First-principles data

Compound  Space group  System  Method  Result
monoclinic SrFe₂(SO₃)₄  P2/m, no. 10  T/K = 300  r2SCAN+U  lattice thermal conductivity within one 100 nm grain (a) 1.9 W/(m K); lattice thermal conductivity within one 100 nm grain (b) 3.8 W/(m K); lattice thermal conductivity within one 100 nm grain (c) 1.8 W/(m K)
In2Ga2NSb3  P3m1  -  r2SCAN meta-GGA  lattice constant a 4.202 Å; lattice constant c 13.99 Å; density 5.808 g/cm³; mean distance to the nearest neighbour 2.476 Å; shortest distance from In to its first shell of neighbours 2.144 Å; longest distance from In to its first shell of neighbours 2.471 Å